Computed values

With DFT-r2SCAN, we obtain for CoNi4Zn (space group P4/mmm) an interband part of Im ε(ω) at a photon energy of 3 eV of 11 and an interband part of Im ε(ω) at a photon energy of 5 eV of 6.0. With DFT-r2SCAN, we obtain for Y2ThSi4 (space group Immm) an average Y Bader charge of 1.52 e, an average Th Bader charge of 1.58 e and an average Si Bader charge of -1.16 e. Calculations on BaMg5Ga3 (space group Cmcm) with DFT-r2SCAN yield a first-neighbor distance r(Mg–Ga) of 2.73 angstrom and a first-neighbor distance r(Ba–Ga) of 3.59 angstrom. Calculations on SrLa2Si6 (space group P6/mmm) with DFT-r2SCAN yield an interband part of Im ε(ω) at a photon energy of 3 eV of 9.0 and an interband part of Im ε(ω) at a photon energy of 5 eV of 7.7. Calculations on Sr6CuBi2 (space group P-62m) with r²SCAN+rVV10 yield a bulk modulus of 27 GPa. Calculations on Cu4HfS4 (space group I-42m) with DFT-r2SCAN yield a n (E ⊥ c) of 2.780 and a refractive index for light polarized along the c axis of 2.745. With DFT-r2SCAN, we obtain for the (14-50) face of In3VO6 (space group R-3) (top layer O (out of InO2), then O, InO (out of InO2) and In2O3) a shift of the outer O atoms toward the vacuum, relative to the slab midplane of -0.05 angstrom. Calculations on CdNi(TeO3)2 (space group P1) with r²SCAN+U yield an energy separation to the next valence band of the same spin of 0.26 eV. With DFT-r2SCAN, we obtain for Mo2CrSi (space group Ama2) a Fermi-level DOS projected onto Mo 4d orbitals (per eV per Mo atom) of 0.47, a Fermi-level DOS projected onto Cr 3d orbitals (per eV per Cr atom) of 0.74 and a Fermi-level DOS projected onto Si 3p orbitals (per eV per Si atom) of 0.11. Calculations on YAl3N4 (space group Pmn21) with DFT-r2SCAN yield a shear modulus of elasticity of 80.3 GPa and a modulus of elasticity in tension of 209 GPa. With r²SCAN+rVV10, we obtain for Ag(001) on MgTiO3(10−14) (ilmenite structure) (remark: this method failed a lab check: a work of adhesion's change between two substrates) a work of interfacial separation per unit area of 0.78 J/m^2, a W_adh (upper limit 2 × metal surface energy) of 0.78 J/m^2 and a wetting angle θ of 114 degrees. Calculations on MgVNi2 (space group P4/mmm) with r²SCAN with spin–orbit coupling yield a V orbital moment for magnetization along the a axis of -0.004 μ_B.